| formula | space group | theory | E(VB) − E(VB−1) [eV] |
|---|---|---|---|
| orthorhombic Au2BaSiSe4 | I222, no. 23 | r2SCAN+rVV10 | 1.09 |
| rhombohedral BaHfB2O6 | R-3, no. 148 | r2SCAN | 0.01 |
| monoclinic C5H6ClCrNO3 | Cc, no. 9 | r2SCAN+rVV10 | 0.00 |
| tetragonal ordered Rb0.5K0.5MgSb | P4mm, no. 99 | r2SCAN+rVV10 | 0.00 |
| monoclinic Li2Na3AtO6 | C2/m, no. 12 | r2SCAN | 0.05 |
| monoclinic Ba2SiPo2S2 | P21/m, no. 11 | r2SCAN+rVV10 | 0.52 |
| Tm2O3 | Ia-3 | r2SCAN | 0.00 |
| PtO2 | R-3m | r2SCAN+rVV10 | 1.37 |
| monoclinic C11H20N2O2 | Pc, no. 7 | r2SCAN+rVV10 | 0.02 |
| monoclinic As3Cl11 | Cm, no. 8 | r2SCAN+rVV10 | 0.20 |
| rhombohedral TaY2LiO6 | R3, no. 146 | r2SCAN | 0.05 |
| orthorhombic ScCuBaTeSe2 | Cmcm, no. 63 | r2SCAN+rVV10 | 0.12 |
| Cu6PS5Br | R3c | r2SCAN | 0.00 |
| RbBiMo2O8 | P21/c | r2SCAN | 0.00 |
| orthorhombic Bi2CaBa2 | Cmc21, no. 36 | r2SCAN+rVV10 | 0.01 |
| LiSrC3O3N3 | C2/c | r2SCAN | 0.00 |
| triclinic C22H18N4O2 | P-1, no. 2 | r2SCAN+rVV10 | 1.13 |
| (H3O)CF3SO3 | P21/c | r2SCAN+rVV10 | 0.00 |
| trigonal BiLa2H2I | P-3m1, no. 164 | r2SCAN | 0.00 |
| monoclinic CsTi2P3O10F4 | P2/c, no. 13 | r2SCAN | 0.02 |
| cubic ThSrF6 | Fm-3m, no. 225 | r2SCAN | 0.00 |
| orthorhombic Al2RbCsAs2O7 | Imm2, no. 44 | r2SCAN | 0.50 |
| tetragonal BeNaPO4 | I-4, no. 82 | r2SCAN | 0.00 |
| hexagonal MoNa6As4 | P63mc, no. 186 | r2SCAN+rVV10 | 0.00 |
| Ac2MgGeO6 | P4/mmm | r2SCAN | 0.29 |
| tetragonal CuLiNa2O2 | P42/mnm, no. 136 | r2SCAN | 0.00 |
| trigonal NbTi3La3Ba2O15 | P3c1, no. 158 | r2SCAN | 0.00 |
| triclinic C9H6O8Pb2 | P-1, no. 2 | r2SCAN+rVV10 | 0.00 |
| monoclinic C10H12FNO3 | P21, no. 4 | r2SCAN+rVV10 | 0.00 |
| tetragonal Ca4Al6O16S | I-4, no. 82 | r2SCAN | 0.00 |
| ScVIr2Sb2 | Pmn21 | r2SCAN | 0.22 |
| triclinic C7H5BrClNO2 | P1, no. 1 | r2SCAN+rVV10 | 0.02 |